First-principles data

DFT (r2SCAN) predicts that Ir$_{3}$NiMg$_{2}$Ge$_{4}$ [P$\bar{4}$m2, #115] has a field gradient Vzz (Mg) of 0.71 ×10²¹ V/m², a field gradient's asymmetry (Mg) of 0.10, a quadrupole coupling size (Mg) of 3.44 MHz, a highest NQR line (Mg) of 1.03 MHz and a field gradient's asymmetry (Ni) of 0.00.
r²SCAN+U gives WTaMg$_{2}$O$_{6}$ [R3, #146] a mean Bader basin volume (Mg) of 4.8 Å³, a mean Bader basin volume (Ta) of 9.0 Å³, a mean Bader basin volume (W) of 13.2 Å³ and a mean Bader basin volume (O) of 13.3 Å³.